BeZn4S5 (I-4m2) by PBE -> cell volume 378.0 Å³, number of formula units Z 2
CaTl2GeSe4 (I-42m) by r²SCAN -> cell volume 457.4 Å³, number of atoms in the cell 16
C18H18OSi (P21) by r²SCAN+rVV10 -> cell volume 711.4 Å³, number of formula units Z 2
In3AlN4 (Pm, monoclinic) by PBEsol -> unit-cell volume (8 atoms) 112.8 Å³
Ti2MnFe (P4/mmm, tetragonal) by r²SCAN -> unit-cell volume (Z = 1) 55.28 Å³
CaNb3O8 (Cm) by MACE-MPA-0 (machine-learned potential) -> unit cell volume 359.2 Å³, number of atoms in the cell 24
Cu2CdSnTe2S2 (Fmm2, orthorhombic) by r²SCAN+rVV10 -> conventional cell volume (32 atoms) 802.2 Å³
scandium sesquisulfide (Fddd, orthorhombic) by PET-MAD-S 1.6 (machine-learned potential) -> unit-cell volume 1711 Å³, number of formula units Z 16, volume per atom 21.39 Å³
L12 Fe3Ge by PBEsol -> unit cell volume 46.55 Å³, number of atoms in the cell 4, volume per atom 11.64 Å³
lanthanum antimonide (P4/mmm, tetragonal) by PET-OMat-S (machine-learned potential) -> unit cell volume (Z = 1) 60.95 Å³
HfBe4C3 (R-3m, rhombohedral) by r²SCAN -> volume of the conventional unit cell (hexagonal axes) 198.7 Å³, number of formula units Z 3, volume per atom 8.280 Å³
Na3As-type rubidium antimonide by optB88-vdW -> unit-cell volume (Z = 2) 390.9 Å³
Cu2IrWRe2S8 (I-42m, tetragonal) by r²SCAN -> unit cell volume (Z = 8) 1878 Å³
GeSc2S2Te2 (R3m) by rev-vdW-DF2 -> unit-cell volume (hexagonal axes) 547.5 Å³, number of formula units Z 3, volume per atom 26.07 Å³
Tb2Ir3Ga (R-3m, rhombohedral) by r²SCAN -> unit cell volume (hexagonal axes) 320.9 Å³, number of atoms in the cell 18
Rb2LiYF6 (Fm-3m) by PBEsol -> unit cell volume 618.0 Å³, number of atoms in the cell 40
KSb4F13 (I4/m, tetragonal) by r²SCAN+D3 -> conventional cell volume 556.6 Å³, number of atoms in the cell 36
RbKSrCaSb2 (Pmm2, orthorhombic) by PET-OMat-S (machine-learned potential) -> unit cell volume 258.6 Å³, number of formula units Z 1
MoPt (Pmma, orthorhombic) by MEAM (force field) -> conventional cell volume (4 atoms) 59.22 Å³
LaAuZnGa2 (I-4m2) by PBEsol -> unit-cell volume 196.2 Å³, number of formula units Z 2
AcH3F6 (R3m, rhombohedral) by r²SCAN -> volume of the unit cell (hexagonal axes) 417.3 Å³, number of formula units Z 3
WNi2 (Immm, orthorhombic) by vdW-DF-C09 -> volume of the conventional unit cell 72.55 Å³, number of formula units Z 2
Ca2OTe (P4/nmm, tetragonal) by r²SCAN -> unit-cell volume (8 atoms) 184.6 Å³, volume per atom 23.07 Å³
Ga4AlP5 (I-4m2) by PBE -> volume of the conventional unit cell 417.5 Å³, number of atoms in the cell 20